## Zn$_{5}$CdSe$_{6}$ (P31m)
optB86b-vdW results
remark: doubtful: it includes the strain energy of another functional's geometry
formation energy referenced to the P63mc phases of CdSe and ZnSe: 3.839 meV atom⁻¹